Task: estimate the r2SCAN+rVV10 result for Ca₃SnTe₄ [#123].
Answer: field gradient Vzz (Sn) 5.15 ×10²¹ V/m² and field gradient's asymmetry (Sn) 0.00

Q: What does r2SCAN+U give for Sr3CoInO6 [R-3c]?
A: The hole Frohlich coupling is 4.21, the hole polaron binding is 251 meV and the mean longitudinal polar phonon is 56 meV.

Task: estimate the r2SCAN shifted to the HSE06 gap result for Sr₂PaVS₆ [#14].
Answer: computed onset above band gap 0.07 eV, onset of direct absorption at 10 per μm 1.91 eV, direct absorption at 589 nm 18 per μm and efficiency of an ideal solar cell 0.5 μm thick by direct absorption 21.4 %

Task: estimate the r2SCAN+rVV10 result for NiS₂F₂ [#2].
Answer: net magnetic moment 0.00 μB per atom

Q: What does r2SCAN + SOC give for electron transport in AuPS₄ [#2] (remark: The undoped crystal's own electrons and holes change the coefficient by 10 μV/K or more up to 10¹⁸ per cm³ at 900 K, and the second set's often at heavier doping and lower temperature too. Those values hang on the gap, and on giving electrons and holes the same relaxation time. r2SCAN usually makes a gap too narrow. HSE06 gives these bands a gap of 1.90 eV)?
A: The Seebeck coefficient at 300 K (doping 1e+18 per cm³) is -536 μV/K, the Seebeck coefficient at 300 K (doping 1e+19 per cm³) is -340 μV/K, the Seebeck coefficient at 300 K (doping 1e+20 per cm³) is -160 μV/K and the Seebeck coefficient at 300 K (doping 1e+21 per cm³) is -58 μV/K.

Q: What does r2SCAN with the coupling to phonons give for LaPdSi₃ [#107] (spin-orbit: if heavy)?
A: The Sommerfeld coefficient γ in r2SCAN, with any correction for spin-orbit coupling is 4.07 mJ/(mol K²).

Task: estimate the r2SCAN+U result for BiCrPaO₅ [#15].
Answer: volume 15.9 Å³ per atom

Q: What does PET-MAD-S 1.6+D3(BJ) (machine-learned potential) give for Mg₂BeZnSe₄ [#121]?
A: The lowest optical phonon at the zone centre (negative if imaginary) is 83.55 cm⁻¹.

Q: What does r2SCAN+rVV10 give for Cs2PdI2Br4 [I4/mmm]?
A: The shear modulus is 8.3 GPa, the Young's modulus is 21.5 GPa, the Poisson ratio is 0.30, the density is 4.99 g/cm³, the hydrostatic bulk modulus is 18.2 GPa and the universal anisotropy index is 4.1.

Q: What does HSE06 hybrid DFT give for SrCuPaS4 [P21/m]?
A: The computed least direct gap is 1.37 eV, the computed band gap with spin-orbit coupling is 1.23 eV and the computed least direct gap with spin-orbit coupling is 1.28 eV.

Task: estimate the HSE06 hybrid DFT result for Hf₂Zn (100) [#139] (thickness t = 6.4 Å).
Answer: density of states within about 0.2 eV of the Fermi level 0.960 states/eV per atom

Q: What does r2SCAN meta-GGA give for the (102) surface of LaNi2As2 [I4/mmm] (no spin)?
A: The work function is 4.07 eV.

Q: What does r2SCAN meta-GGA give for BiOF [#14]?
A: The computed band gap is 3.74 eV.
Experimentally, BiOF (matlockite (PbFCl) type, P4/nmm) has a band gap of 3.6 eV.

Q: What does r2SCAN meta-GGA give for BaSr [#74]?
A: The volume is 61.0 Å³ per atom.

Task: estimate the PBEsol+DMFT result for Co₂CuAl₃ [#156].
Answer: largest lasting moment of a d shell in the paramagnet 1.174 μB, largest instantaneous moment of a d shell 1.723 μB and mass enhancement of the quasiparticles 2.711

Q: What does DD-RSH-CAM give for O vacancy in kyawthuite (BiSbO4) [C2/c] (site 8f at 0.1 0.09 0.96) (remark: further charges may be stable)?
A: The transition level above valence band (+2/0) is 3.07 eV, the transition level below conduction band (+2/0) is 1.99 eV, the transition level above valence band (0/-2) is 4.27 eV and the transition level below conduction band (0/-2) is 0.79 eV.

Q: What does r2SCAN meta-GGA give for La₈MgGa₂ [#71]?
A: The permittivity at 633 nm (ε1) is -12 and the permittivity at 633 nm (ε2) is 25.

Task: estimate the r2SCAN+rVV10 result for C₁₇H₁₆N₂O₄ [#2].
Answer: computed band gap 3.31 eV

Q: What does PBEsol+DMFT at 600 K with a fixed double counting give for MnFeAl2 [P4/mmm]?
A: The magnetic ions' share of the states at the poorer edge of the gap by DMFT, taken as 0 if there is no gap or a wide band sets it is 0.00 % and the mean lasting moment of the Mn atoms by DMFT is 2.63 μB.

Q: What does HSE06 hybrid DFT give for Cr_Ba in tetragonal perovskite BaTiO₃ (remark: further charges may be stable; By its imaginary polar vibration the perfect crystal would distort at 0 K, and these numbers are for the undistorted form)?
A: The transition level above valence band (+3/+1) is 1.03 eV, the transition level below conduction band (+3/+1) is 2.32 eV, the transition level above valence band (+1/0) is 2.22 eV and the transition level below conduction band (+1/0) is 1.13 eV.

Q: What does HSE06 hybrid DFT give for B1 ThC?
A: The volume is 19.2 Å³ per atom.

Task: estimate the HSE06 hybrid DFT result for LaAg2GeSi [I4mm] (+1.2% biaxial strain in the (001) plane).
Answer: lowest optical phonon at the zone centre (negative if imaginary) 80.29 cm⁻¹

Task: estimate the r2SCAN meta-GGA result for melt-quenched amorphous Ta₆₀Hf₃₅N₅ (remark: a learned potential made the glass; some cells are partly ordered; this method failed its lab check).
Answer: total thermal conductivity at 300 K 4.99 W/(m K), electronic thermal conductivity at 300 K 4.51 W/(m K) and vibrational thermal conductivity at 300 K 0.47 W/(m K)

Q: What does r2SCAN meta-GGA give for Ca₂C₁₂As [#164]?
A: The bulk modulus is 116 GPa.

Task: estimate the HISS result for GeSi₂C₂Sn [#119].
Answer: volume 15.1 Å³ per atom

Q: What does r2SCAN+rVV10 give for ZrSeS2 [P21/m] (at 300 K)?
A: The cubic forces at classical thermal displacements percent of harmonic is 16, the four phonon percent of heat carrying phonons scattering is 8 and the tunnelling percent of conductivity is 1.

Q: What does DFT-LDA give for a neutral Sc-on-Ga antisite (site 1 of 3) in Sc4Ga3Ge [Pmm2] (32-atom cell)?
A: The density of states within about 0.4 eV of the Fermi level is 0.770 states/eV per atom.

Q: What does r2SCAN meta-GGA give for Al on Zr's site next to Y on Zr's site in monoclinic ZrO2 [P21/c] (remark: the host may rearrange around Al_Zr–Y_Zr(0))?
A: The metastable transition level above valence band (0/-1) is 0.81 eV.

Task: estimate the r2SCAN + SOC result for RbIn(PO₄)(OH) [#96].
Answer: valence spin splitting 10 meV and conduction spin splitting 0.00 meV

Q: What does HSE06 hybrid DFT give for melt-quenched amorphous Te₆₈Ge₁₅Si₁₂Ga₅ (remark: a learned potential made the glass)?
A: The computed gap without tail states is 1.339 eV.

Q: What does r2SCAN meta-GGA give for ZrNi₂Al₅ [#139]?
A: The bulk modulus is 131 GPa.

Q: What does r2SCAN meta-GGA give for Y2RhAu3Al4 [P-4m2]?
A: The reflectance (450 nm) is 44 %, the reflectance (550 nm) is 47 %, the reflectance (633 nm) is 57 % and the reflectance (650 nm) is 59 %.